AgCd2AlSe4 (space group Cm)
functional: LAK
remark: doubtful: it includes the strain energy of another functional's geometry
formation energy: -0.72 eV per atom

Ga4Co5Fe (space group P4/mmm), (110) face
functional: r²SCAN
E_ads(O) from r2SCAN: -0.37 eV
E_ads(N) from r2SCAN: -0.42 eV
E_ads(N) − E_ads(O) (r2SCAN): -0.047 eV

MnBa5N5 (space group C2/m)
functional: r²SCAN
shear modulus of elasticity: 17.8 GPa
E-modulus: 45.9 GPa
Poisson's ratio ν: 0.29
density: 4.97 g/cc
incompressibility K: 35.2 GPa
universal anisotropic index: 1.4

amorphous Mo68Ni18P14 alloy
functional: r²SCAN
remark: a learned potential made the glass
density: 9.250 g/cc
average coordination number Z: 12.303
avg. bond length: 2.744 Å
E_form: -0.005 eV per atom

Pt2FeK2O6 (space group C2/m)
functional: r²SCAN+U
formation energy: -1.26 eV per atom

Eu/AlN(10-10)
functional: r²SCAN with HSE06 band edges
remark: this method failed its lab check
n-type barrier height: 2.65 eV
p-type barrier height: 2.96 eV

Ru2MgBaGe2 (space group P4mm)
functional: r²SCAN
free-carrier plasma energy without interband screening: 2.08 eV
smallest principal value of unscreened ħω_p: 1.82 eV
lowest plasmon energy: 13.15 eV
solar-weighted absorptance of an optically thick sample: 55 %
visible light transmittance of a 10 nm film: 31 %
spectral width of the hyperbolic regime: 0.00 eV

Cmc21 Si2N2O(110) on I-42d MgGeAs2(101)
functional: r²SCAN+rVV10 with HSE06 band edges
VBO (Si2N2O − MgGeAs2): -2.59 eV
CBO (Si2N2O − MgGeAs2): 2.55 eV

CuCdCl4·4H2O (space group P-1)
functional: r²SCAN+rVV10
C44: 13.4 GPa
C55: 14.0 GPa
C66: 12.4 GPa
C14: 3.4 GPa
C15: -3.2 GPa
C16: -0.2 GPa

Al3Fe4Mn (space group P4/mmm)
functional: r²SCAN
remark: the magnetic order is undecided
magnetic moment per atom: 0.48 μB per atom

Pt(111)–ML ZrSe2 interface
functional: r²SCAN+rVV10
remark: the sheet didn't stay whole
work of separation without relaxation: 1.374 J/m2
height of the monolayer above the substrate surface: 2.414 Å
contact work function: 5.832 eV
vacuum-level shift ΔE_vac upon sheet adsorption: -0.710 eV

La4Zr3O12 (space group P1)
functional: r²SCAN
max. EO coefficient rij: 8.05 pm/V
maximum n³r: 74.5 pm/V
largest electro-optic n³r normalised to the permittivity along the field: 2.66 pm/V

P4/mmm NbRu(101) on Pna21 ZnCl2(010)
functional: r²SCAN+rVV10 with HSE06 band edges
remark: this method failed a lab check: a barrier's change between two metals on one substrate
n-type barrier height: 1.27 eV
p-type barrier height: 4.30 eV

TiGeO4 (space group Cm)
functional: GGA-PBEsol
formation energy: -2.35 eV per atom

Ir3MgLa2Sb4 (space group P-4m2)
functional: r²SCAN
optical dielectric constant (real part, 633 nm): 4.3
imaginary part of the dielectric function at 633 nm: 13

Sc11Ru4 (space group Fm-3m), (111) surface
functional: r²SCAN
surface formation energy: 1.43 J/m2

TaZr3Sc3N8 (space group R-3m)
functional: r²SCAN
number of electrons in occupied 2p states per N atom: 4.2
DOS-weighted average of E − EF over occupied N 2p states: -4.28 eV

Mn2TiV3P6O24 (space group P1)
functional: r²SCAN+U
logarithmic derivative of the magnetic moment with respect to volume: 0.13
incompressibility K: 140 GPa

half-Heusler SnPtZr
functional: r²SCAN shifted to the HSE06 gap
zero-frequency electronic refractive index: 3.86
optical permittivity ε_opt: 14.9
refractive index at 589 nm: 4.95
energy at which direct absorption first reaches 1 per micrometre: 2.16 eV
calculated energy difference ΔE (absorption onset minus band gap): 0.85 eV
energy at which direct absorption first reaches 10 per micrometre: 2.37 eV

orthorhombic NiGdO3, (010) face, outermost layer half a plane of O, subsurface Ni and, on the other side, outermost layer half a plane of O, subsurface GdO
functional: r²SCAN
average surface energy: 1.85 J/m2
average isotropic surface stress (positive = tensile): 0.8 N/m

AlGa4N5 (space group I-4)
functional: rev-vdW-DF2
remark: doubtful: it includes the strain energy of another functional's geometry
formation energy: -0.79 eV per atom

Zn3Sr5 (space group P4/mmm)
functional: r²SCAN
C11: 44.5 GPa
C12: 9.4 GPa
C13: 11.6 GPa
C33: 35.1 GPa
C44: 11.5 GPa
C66: 16.0 GPa

Ga4Mn3 (space group Immm)
functional: mBEEF
magnetic moment per atom: 1.35 μB per atom

LaSeO3F (space group P2_1/c)
functional: r²SCAN
effective mass of electrons: 2.60 mₑ